BaTe in P6_3/mmc, Te vacancy (VTe)
functional: r2SCAN+rVV10 with HSE06 band edges
remark: further charges may be stable
number of unpaired electrons (q = +2): 0.00
number of unpaired electrons (q = +1): 1
number of unpaired electrons (q = 0): 0.00

NaUO2F2 in P21/c
functional: r2SCAN+U
mean Bader charge on sodium atoms: 0.91 e
mean Bader charge on uranium atoms: 2.96 e
mean Bader charge on oxygen atoms: -1.17 e
mean Bader charge on fluorine atoms: -0.76 e

α-quartz SiO2, Mg–C complex (MgSi–CO)
functional: PBE0
remark: C_O–Mg_Si(+2) has rearranged away from the named sites; C_O–Mg_Si(+2) may not be converged; the host may rearrange around Mg_Si(0)
binding energy E_b (energy cost of separating the pair) for C_{O}^2+ + Mg_{Si}^0 -> (C_{O}-Mg_{Si})^2+: 8.68 eV

KOsP in P4/nmm
functional: r2SCAN+rVV10
worst-axis ρ_0λ: 131 ×10⁻¹⁶ Ω m²
spin polarization of the current: 17 %

SrCaMgSbP in Cmc2_1, at 600 K
functional: r2SCAN+rVV10
third-order force as a percentage of the second-order force for classical thermal displacements: 26
four-phonon scattering as a percentage of all scattering of heat-carrying phonons: 8
100 × κ_C/(κ_P + κ_C): 9

BaNi3As3 in Pm-3n
functional: r2SCAN
unscreened plasma energy of the conduction electrons: 3.83 eV
energy of the lowest plasmon mode: 3.03 eV
transparency bandwidth above the plasmon resonance: 0.00 eV
−ε_1/ε_2 at 633 nm: 1.1
opaque-surface solar absorptance α_sol: 34 %
light transmittance τ_v of a 10 nm layer: 43 %

C18H20N6O10 in C2
functional: r2SCAN+rVV10
compression modulus: 19 GPa

Pa2Ni3ZnGe4 in P-4m2, Pa 4f core-level photoemission, reference: protactinium, in space group 139
functional: r2SCAN
shift in binding energy: 0.49 eV
initial-state shift: 1.04 eV
final-state relaxation component of ΔBE: -0.55 eV